compound & space group & theory & remark & result \\
\hline
Eu₄PdGe₁₂ & I4/mmm, tetragonal & PBE+U & - & cell volume 721.5 Å³; number of atoms in the cell 34; volume per atom 21.22 Å³ \\
MnPd5Sb & P4/mmm & r2SCAN & - & unit cell volume (7 atoms) 116.6 Å³ \\
CuMg4O5 & P-1 & r2SCAN+U & - & unit cell volume 93.50 Å³; number of formula units Z 1 \\
Li₂CdSiTe₄ & I-4, tetragonal & MACE-MPA-0 (machine-learned potential) & - & volume of the conventional unit cell (Z = 2) 507.4 Å³; volume per atom 31.71 Å³ \\
C5H11KO8S & P21 & r2SCAN+rVV10 & - & cell volume V (52 atoms) 443.6 Å³; volume per atom 8.530 Å³ \\
YHf2 & R-3m & r2SCAN & - & unit cell volume (hexagonal axes) 227.9 Å³; number of formula units Z 3; volume per atom 25.32 Å³ \\
BaCuZnAl & R3m, rhombohedral & MS2 & - & cell volume V (hexagonal axes, Z = 3) 284.9 Å³; volume per atom 23.74 Å³ \\
Zr₂VN₃ & Immm, orthorhombic & MACE-MPA-0 (machine-learned potential) & - & cell volume V (Z = 2) 135.4 Å³; volume per atom 11.28 Å³ \\
Mo & I4/mmm & PBE & - & unit cell volume (2 atoms) 32.28 Å³ \\
Y₅CuTe₄ & I4/m, tetragonal & PET-OMat-S (machine-learned potential) & - & conventional cell volume (Z = 2) 568.7 Å³; volume per atom 28.43 Å³ \\
RhPt₂Pd₈ & C2/m, monoclinic & PBEsol & - & unit cell volume (22 atoms) 319.4 Å³ \\
CuV₂O₄ & C2/m, monoclinic & r2SCAN & - & cell volume V (28 atoms) 297.6 Å³ \\
GePtO₄ & P2/m, monoclinic & PBEsol & - & cell volume V 60.72 Å³; number of atoms in the cell 6; volume per atom 10.12 Å³ \\
Ca₃HfPt₄ & P4/mmm, tetragonal & r2SCAN & - & unit cell volume (Z = 1) 162.9 Å³ \\
HfNbAlC & P3m1, trigonal & SevenNet-l3i5 (machine-learned potential) & - & unit cell volume 252.0 Å³; number of formula units Z 4 \\
Zr4CN2 & I4/mmm & PET-OMat-S (machine-learned potential) & - & cell volume 199.0 Å³; number of formula units Z 2 \\
Sr₂TeI₂ & R-3m, rhombohedral & HSE06+D3 & - & volume of the conventional unit cell (hexagonal axes, 15 atoms) 643.8 Å³ \\
FeB-type YPt & Pnma & optB86b-vdW & - & unit cell volume 174.4 Å³; number of formula units Z 4 \\
NaMn₂O₄ & C2/m, monoclinic & r2SCAN & - & unit cell volume (28 atoms) 279.2 Å³ \\
Mn3Co3Ni & I4mm & MACE-MPA-0 (machine-learned potential) & not the ground state & unit cell volume (14 atoms) 154.3 Å³ \\
Nb4P5 & I4/m & PBEsol & - & volume of the unit cell (18 atoms) 297.2 Å³ \\
MnCoNi3Ga4 & P4/mmm & r2SCAN & - & unit-cell volume 232.4 Å³; number of atoms in the cell 18 \\
InSbNi2O6 & R3 & PET-OMat-S+D3(BJ) (machine-learned potential) & - & unit cell volume (hexagonal axes) 338.2 Å³; number of formula units Z 3 \\
MgIr₂Ga & P4/mmm, tetragonal & HSE06 & - & conventional cell volume 55.90 Å³; number of formula units Z 1; volume per atom 13.98 Å³ \\
Y₃Mg₂Ga₃ & P6₃/mcm, hexagonal & PBE & - & unit cell volume 383.0 Å³; number of atoms in the cell 16 \\
Sm₂Co₃Ga₉ & Cmcm, orthorhombic & r2SCAN & - & unit-cell volume 881.4 Å³; number of formula units Z 4 \\
LaPdGaN & P4/nmm, tetragonal & optB88-vdW & - & unit cell volume 144.4 Å³; number of formula units Z 2 \\
Ta₃Nb₅N₁₂ & Pm, monoclinic & PBEsol & - & volume of the conventional unit cell 196.8 Å³; number of formula units Z 1; volume per atom 9.839 Å³ \\
MgSn₃O₄ & Cm, monoclinic & PBE+D3(BJ) & - & unit cell volume (Z = 2) 255.3 Å³ \\
Pt₃AuPd₂Cu₆ & I4mm, tetragonal & PBEsol & - & volume of the unit cell 319.8 Å³; number of formula units Z 2 \\
ZrCo₃B₂ & P6/mmm, hexagonal & PBEsol & - & unit cell volume 60.12 Å³; number of atoms in the cell 6 \\
Ruddlesden-Popper Sr₃Mo₂O₇ & I4/mmm, tetragonal & PET-OMAD-S (machine-learned potential) & - & volume of the unit cell (Z = 2) 316.7 Å³ \\